DFT results

| compound | symmetry | case | theory | remark | result |
|---|---|---|---|---|---|
| amorphous Al62Nb38 oxide | - | - | r2SCAN | a learned potential made the glass | zero-frequency dielectric constant 13.328 |
| GaAs0.4375Sb0.5625/Al0.625Ga0.375As0.375Sb0.625 heterojunction on InP(001) | - | - | HSE06 + spin-orbit coupling | - | barrier height for electrons going from GaAs0.4375Sb0.5625 to Al0.625Ga0.375As0.375Sb0.625 0.476 eV; barrier height for holes going from GaAs0.4375Sb0.5625 to Al0.625Ga0.375As0.375Sb0.625 0.216 eV; calculated energy gap of GaAs0.4375Sb0.5625 0.693 eV; calculated energy gap of Al0.625Ga0.375As0.375Sb0.625 1.384 eV |
| cubic Si(110)/tetragonal InGaP2(112) [zincblende (110)], fit 2 | - | - | HSE06 | not checked against measurements | barrier height for holes going from Si to InGaP2 0.06 eV; barrier height for electrons going from InGaP2 to Si -0.61 eV |
| Zn4Se3Te | I-42m, #121 | neutral antisite zinc on the tellurium sublattice, supercell size: 32 atoms | mBEEF | - | net spin magnetization integrated over the cell 1.999 μ_B; highest spin moment of any atom 0.212 μ_B |
| PbReO4Cl | Pmn21 | - | HSE06 | - | calculated electronic band gap 4.55 eV |
| US2Cl2 | R-3m, #166 | - | rVV10 | - | mean atomic volume 27.6 Å3/atom |
| Zr2Ta4C3As3 | C2/c, #15 | - | r2SCAN | - | mean Zr Bader volume 12.2 Å3; mean Ta Bader volume 12.9 Å3; mean C Bader volume 12.8 Å3; mean As Bader volume 21.1 Å3 |
| MgCu2SiSe4 | Pmn2_1, #31 | +2.4% axial strain along [010] at fixed cross-section | r2SCAN | doubtful | average high-frequency dielectric constant 7.049; static refractive index n(0) averaged over directions 2.655 |
| Cs2SiH6 | P-3m1, #164 | - | HSE06 | - | calculated lowest direct bandgap 3.36 eV; calculated E_g (with SOC) 3.26 eV |
| EuMg3SiN4 | I41/a | - | r2SCAN | - | hull distance 0.0 meV per atom; cohesive energy of the solid 4.64 eV/atom; density 4.59 g/cm^3 |
| Ti2W | I4/mmm, #139 | (001) plane strained biaxially by -1.5% | vdW-DF2 | - | frequency of the lowest Γ-point optical mode (negative values denote imaginary frequencies) 166.7 cm⁻¹ |
| TmWO3(PO4) | Pm, #6 | - | r2SCAN+rVV10 | - | formation energy from the elements -2.84 eV/atom |